DFT results

DFT-PBEsol gives SrZn2Y in Fm-3m a unit cell volume of 390.1 Å³ and a number of atoms in the cell of 16. AM05+U gives Ba2MnSnO6 in P-3m1 a unit cell volume of 154.4 Å³, a number of formula units Z of 1 and a volume per atom of 15.44 Å³. r2SCAN+D4 predicts that BiTeBr in P21/m has a unit cell volume (Z = 2) of 216.1 Å³. DFT-HSE06 predicts that Sr2CN2F2 in P-3m1 has a unit cell volume of 118.4 Å³, a number of atoms in the cell of 7 and a volume per atom of 16.91 Å³. PET-OMat-S (machine-learned potential) gives LuFeTe3 in Pm-3m a unit cell volume (Z = 1) of 136.4 Å³. DFT-r2SCAN gives Ti3W5 in Pmm2 a unit cell volume (8 atoms) of 129.6 Å³ and a volume per atom of 16.20 Å³. PET-OMat-S (machine-learned potential) predicts that MgBeSe2 in I-42d has a unit cell volume of 347.1 Å³ and a number of atoms in the cell of 16. DFT-r2SCAN predicts that ordered Ba1.5Sr0.5ZnS3 in Cm has a unit cell volume (24 atoms) of 646.1 Å³. DFT-r2SCAN gives RuNi in P4/mmm a unit cell volume (2 atoms) of 24.16 Å³. PET-OMAD-S+D3(BJ) (machine-learned potential) predicts that GaAlSb2 in I-42d has a unit cell volume of 445.8 Å³ and a number of formula units Z of 4. DFT-PBEsol gives V3Rh2Pt3 in Pm a unit cell volume of 109.6 Å³ and a number of atoms in the cell of 8. B1WC predicts that Zn2Sn2P2BiSb in P1 has a unit cell volume of 211.5 Å³ and a number of formula units Z of 1. r2SCAN+rVV10 predicts that Mg3BN3 in P63/mmc has a unit cell volume (14 atoms) of 171.6 Å³. DFT-r2SCAN predicts that TaSiC2 in P-4m2 has a unit cell volume (Z = 1) of 49.36 Å³. DFT-r2SCAN predicts that Ni2Cu3 in C2/m has a unit cell volume (Z = 2) of 110.0 Å³. MACE-MPA-0 (machine-learned potential) predicts that delafossite PdCoO2 in R-3m has a unit cell volume (hexagonal axes, 12 atoms) of 131.9 Å³.